r2SCAN predicts that Ca2AlGaTa2O10 in C2, No. 5 has a total (electronic + ionic) dielectric constant of 28. r2SCAN gives CsNH2SO3 in Pnma, No. 62 (remark: has imaginary modes) a total (electronic + ionic) dielectric constant of 6. r²SCAN+D3(BJ) gives SiCN2 in Pmn2_1, No. 31 a total (electronic + ionic) dielectric constant of 8. r2SCAN predicts that the cadmium magnesium sulfide CdMg3S4 in R-3m, No. 166 has a total (electronic + ionic) dielectric constant of 17. r2SCAN gives the magnesium calcium fluoride MgCa2F6 in P-31m, No. 162 (-1.5% strain applied along the [0001] axis) a total (electronic + ionic) dielectric constant of 7. r²SCAN+U and HSE06 predicts that the strontium manganese hafnium nitride SrMnHfN3 in P2_1/m, No. 11 has a total (electronic + ionic) dielectric constant of 32. r2SCAN gives CuPtPS2 in Cmc2_1, No. 36 a total (electronic + ionic) dielectric constant of 20. r²SCAN and r²SCAN+rVV10 gives Sb2Si3O9 in P63/m a total (electronic + ionic) dielectric constant of 8. r²SCAN+D4 predicts that Ag2CdI4 in I-42m (+2.4% biaxial strain in the (100) plane) has a total (electronic + ionic) dielectric constant of 6. r2SCAN predicts that the magnesium gallium sulfide MgGa2S4 in I-4, No. 82 has a total (electronic + ionic) dielectric constant of 8.